When orthorhombic BiNb2O6F(110) in Imma is calculated with band alignment in G0W0 (on r²SCAN's bands) (remark: the crystal distorts in a learned potential), the surface ionization energy (G0W0) is 8.09 eV, the surface electron affinity from one-shot GW is 4.55 eV, the G0W0 driving force for photocatalytic hydrogen evolution at pH 7 is -0.52 eV, the depth of the G₀W₀ valence band maximum below the water oxidation level at pH 7 is 2.83 eV and the limiting overpotential available for splitting neutral water at the most stable facet from one-shot GW is -0.52 eV.